First-principles data

calcium titanium nitride (Ca4TiN4) (space group P-1), valence-band holes by HSE06 + spin-orbit coupling -> absolute Seebeck coefficient S(T = 300 K) at doping level N = 1e+18 cm⁻³ 611 uV/K, absolute Seebeck coefficient S(T = 300 K) at doping level N = 1e+19 cm⁻³ 414 uV/K, absolute Seebeck coefficient S(T = 300 K) at doping level N = 1e+20 cm⁻³ 222 uV/K, absolute Seebeck coefficient S(T = 300 K) at doping level N = 1e+21 cm⁻³ 80 uV/K
Mn2IrGa intermetallic (space group P4/mmm) by r2SCAN meta-GGA -> elastic constant C11 209 GPa, elastic constant C12 140 GPa, elastic constant C13 114 GPa, elastic constant C33 254 GPa, elastic constant C44 110 GPa, elastic constant C66 74.0 GPa
yttrium iron germanide (YFe2Ge2) (space group I4/mmm), (103) surface plane by GGA-PBEsol -> WF 4.29 eV
MnH2CPO6 (space group C2/m), neutral C monovacancy, C-rich by r²SCAN+U -> ΔEf 3.01 eV